Computed values

Sr3Pt2Ga3 in Cmcm, No. 63 by r²SCAN → real part of the dielectric constant at a wavelength of 633 nm -3.5, imaginary part of the relative permittivity at 633 nm 11
Rb2WF6 in P-3m1 by r²SCAN+U shifted to the HSE06 gap → refractive index extrapolated to infinite wavelength 1.55, optical dielectric constant 2.41, 589 nm refractive index 1.57, optical birefringence (λ → ∞) 0.025, birefringence at a wavelength of 589 nm 0.036, direct absorption edge (α = 1 μm⁻¹) 5.99 eV
Sc3O2F5 in Pnma, No. 62, 300 K by r²SCAN → wavenumber below which vibrational modes carry 50% of the heat current 95 cm⁻¹, wavenumber below which vibrational modes carry 90% of the heat current 253 cm⁻¹
CaSc2S4 in Fd-3m, No. 227 by r²SCAN → modulus of elasticity in shear 14.2 GPa, elastic modulus 39.9 GPa, Poisson's ratio 0.40, crystal density 2.57 g/cm³, bulk modulus (K) 68.6 GPa, A^U 5.0
Nb4GaB in P4/mcc, No. 124 by r²SCAN → principal EFG component V_zz at the Nb site 4.30 ×10²¹ V/m², EFG asymmetry parameter η at the Nb site 0.63, magnitude of the Nb quadrupole coupling constant 33.2 MHz, highest-frequency Nb NQR line 5.36 MHz, principal EFG component V_zz at the Ga site 5.80 ×10²¹ V/m², EFG asymmetry parameter η at the Ga site 0.00
WTe2I in Pmmn, No. 59 by HSE → calculated band gap including spin-orbit coupling 0.00 eV
C13H9F4I2NOS in P2_1, No. 4 by r²SCAN+rVV10 → magnitude of the N quadrupole coupling constant 4.29 MHz, highest-frequency N NQR line 3.69 MHz, principal EFG component V_zz at the S site -21.6 ×10²¹ V/m², EFG asymmetry parameter η at the S site 0.29, magnitude of the S quadrupole coupling constant 36.2 MHz, highest-frequency S NQR line 18.4 MHz
CoV2S4 in C2/m, No. 12 by r²SCAN → NN V–S separation 2.34 Å, NN Co–S separation 2.38 Å
Sr4BiO7 in P21 by r²SCAN → electron mass 5° off the c-axis 5.5 m0, electron mass parallel to the b-axis 9.4 m0, electron mass in a direction 5° away from the perpendicular to the b–c plane 29 m0
ZrPt2Ni in I4/mmm, No. 139 by PET-OMat-S (machine-learned potential) → Voigt–Reuss–Hill shear modulus 79.97 GPa, Hill Young's modulus E_H 212.7 GPa, C11 268.6 GPa, C12 179.7 GPa, C13 169.1 GPa, C33 298.6 GPa
SiAsS in P-1, No. 2 by r²SCAN+rVV10 and r²SCAN → Fröhlich coupling constant α for electrons 0.337, electron polaron binding energy 19 meV, electron effective mass including polaronic renormalisation 0.72 m0, dimensionless Fröhlich hole–phonon coupling constant 0.486, polaron binding energy for holes 27 meV, polaron-renormalised hole mass 1.4 m0
CaPd2Al3 in P6/mmm, No. 191 by r²SCAN → modulus of elasticity in shear 57.2 GPa, elastic modulus 145 GPa, Poisson's ratio 0.27, crystal density 5.17 g/cm³, bulk modulus (K) 106 GPa, A^U 0.04
Sr2LaTaN4 in Pmn21 by r²SCAN (remark: signs depend on the cell's orientation) → piezoelectric charge coefficient d15 7.4 pC/N, piezoelectric charge coefficient d24 3.7 pC/N, piezoelectric charge coefficient d31 13.7 pC/N, piezoelectric charge coefficient d32 25.8 pC/N, piezoelectric charge coefficient d33 -53.5 pC/N
BiGeTe3 in P-31m, No. 162, electron carriers by r²SCAN+SOC (remark: The undoped crystal's own electrons and holes change the coefficient by 10 μV/K or more up to 10¹⁸ per cm³ at 300 K, up to 10¹⁹ at 600 K and up to 10¹⁹ at 900 K, and the second set's often at heavier doping and lower temperature too. Those values hang on the gap, and on giving electrons and holes the same relaxation time. r2SCAN usually makes a gap too narrow. HSE06 gives these bands a gap of 0.08 eV) → (S²σ/τ)_max at T = 300 K 4.6 ×10¹⁰ W/(m K² s), (S²σ/τ)_max at T = 600 K 16 ×10¹⁰ W/(m K² s), (S²σ/τ)_max at T = 900 K 28 ×10¹⁰ W/(m K² s)
Sc5Te in P4/mmm, No. 123 by r²SCAN+rVV10 → elongation ratio of the Wulff shape 1, degree of flatness of the equilibrium particle shape 1.54, relative area of the most exposed facet family in the Wulff construction 35 %, Wulff-shape surface energy Σγ_hkl A_hkl/ΣA_hkl 1.041 J/m2, formation energy of a 5 nm nanoparticle -0.187 eV atom⁻¹, sphericity of the Wulff shape 0.91
Zr2S in P6_3/mmc, No. 194 by LDA → lowest optical phonon frequency at Γ (imaginary shown as negative) 77.23 cm⁻¹
Ga8N5P3 in P3m1, No. 156, C_N center (site 1 of 5), site fraction 1/15 by r²SCAN+D4 → calculated energy gap between occupied and unoccupied states 0.000 eV
Ca2MgRh2 in P4/mbm by r²SCAN → bulk modulus B_0 65 GPa
KLi2Np3S8 in R3m by r²SCAN+rVV10 → NN Li–S separation 2.41 Å, NN Np–S separation 2.62 Å, NN K–S separation 2.83 Å
2H-MoS2 in P6_3/mmc, No. 194, F_S-Vac_Mo pair by HSE → total magnetisation (charge state 0) 1 μB, total magnetisation (charge state -2) 1 μB
BaGaIO6 in P312 by r²SCAN → bulk-to-shear modulus ratio 2.24, P-wave velocity V_P 5.42 km/s, transverse sound velocity 2.87 km/s, average acoustic velocity 3.20 km/s, Debye temperature T_D 387 K, minimum lattice thermal conductivity 1.0 W/m·K
Na3Sc(BO3)2 in P2_1/c, No. 14, 300 K by r²SCAN → lattice thermal conductivity κ_L of an individual 100 nm crystallite along the a axis 1.8 W/m·K, b-axis lattice thermal conductivity of a single 100 nm grain 1.8 W/m·K
Ti6CSb2 in P-62m, No. 189, Si_C center, site fraction 1/6 by r²SCAN → lattice parameter a 6.977 Å, cell length c 3.507 Å, mean dopant-site bond length (CN = 9) 2.581 Å, per-atom volume change ΔV/V_0 1.709 %
I4/mmm WSi2(001) on I4/m Ga2Te5(101), fit 3 by r²SCAN+rVV10 with HSE06 band edges (remark: this method failed a lab check: a barrier's change between two metals on one substrate) → barrier height Φ_Bn 0.619 eV, barrier height Φ_Bp 0.876 eV